First-principles data

- Ca2Cu3ZnP4 (space group P-4m2, tetragonal): r2SCAN distance to the convex hull 81 meV atom⁻¹, cohesive energy 3.72 eV per atom, DOS at E_F 0.12 per eV per atom, γ_band 2.9 mJ/(mol K²), theoretical density 4.70 g cm⁻³
- SmCuO2 (space group R-3m, rhombohedral): r2SCAN constant-volume heat capacity (Cv, 50 K) 23.6 J/(mol K), constant-volume heat capacity (Cv, 100 K) 44.4 J/(mol K), constant-volume heat capacity (Cv, 200 K) 70.0 J/(mol K), constant-volume heat capacity (Cv, 298 K) 82.4 J/(mol K), constant-volume heat capacity (Cv, 600 K) 94.4 J/(mol K), constant-volume heat capacity (Cv, 1000 K) 97.6 J/(mol K)
- Ru2BiO6 (space group P-31m, trigonal): PBEsol+DMFT electronic specific heat coefficient 63.909 mJ/(mol K²)
- Zr2FeIn (space group P4/mmm): PBEsol+DMFT electronic specific heat coefficient 18.776 mJ/(mol K²)
- La4As2TeSe (space group P2/m): r2SCAN+rVV10 distance to the convex hull 13 meV atom⁻¹, cohesive energy 5.53 eV per atom, DOS at E_F 0.41 per eV per atom, γ_band 7.68 mJ/(mol K²), theoretical density 6.27 g cm⁻³, ΔE_f with SOC -1.995 eV per atom
- Ba3GaAlSn2 (space group Imm2, orthorhombic): r2SCAN distance to the convex hull 0.0 meV atom⁻¹, cohesive energy 3.42 eV per atom, DOS at E_F 0.33 per eV per atom, γ_band 5.46 mJ/(mol K²), theoretical density 4.98 g cm⁻³, ΔE_f with SOC -0.695 eV per atom
- CoPt2Ni (space group P4/mmm, tetragonal): PBEsol+DMFT electronic specific heat coefficient 59.88 mJ/(mol K²)
- Pt3Ag2, thin film exposing the (0001) face, thickness ≈ 12 Å, Ru substituted for the outermost Pt: PBEsol+DMFT electronic specific heat coefficient 43.240 mJ/(mol K²)
- AgTaTeO6 (space group P-31c, trigonal): r2SCAN phonon entropy S_ph(50 K) 31.5 J/(mol K), phonon entropy S_ph(100 K) 72.9 J/(mol K), phonon entropy S_ph(200 K) 144.9 J/(mol K), phonon entropy S_ph(298 K) 206.1 J/(mol K), phonon entropy S_ph(600 K) 339.3 J/(mol K), phonon entropy S_ph(1000 K) 448.2 J/(mol K)
- Nb6Mo3Ru (space group P21/m): r2SCAN distance to the convex hull 7 meV atom⁻¹, cohesive energy 6.35 eV per atom, DOS at E_F 0.58 per eV per atom, γ_band 13.7 mJ/(mol K²), theoretical density 9.39 g cm⁻³
- VPd3Pt3 (space group P63/m, hexagonal): r2SCAN distance to the convex hull 27 meV atom⁻¹, cohesive energy 5.14 eV per atom, DOS at E_F 0.71 per eV per atom, γ_band 11.69 mJ/(mol K²), theoretical density 15.39 g cm⁻³, ΔE_f with SOC -0.278 eV per atom
- amorphous GeSiAsSe (atomic ratio Ge:Si:As:Se = 28:24:8:40): r2SCAN+rVV10 (remark: a learned potential made the glass) vibrational entropy at 300 K 4.11 k_B per atom, energy of zero-point motion 36.2 meV atom⁻¹